{"compound": "Au3SiY2", "space_group": "Pmm2, orthorhombic", "method": "PET-OMat-S (machine-learned potential)", "volume of the unit cell (Z = 1) [Å³]": 126.2, "volume per atom [Å³]": 21.03}
{"compound": "Ba3S6W", "space_group": "Fm-3m, cubic", "method": "GGA-PBEsol", "volume of the unit cell [Å³]": 1121, "number of atoms in the cell": 40}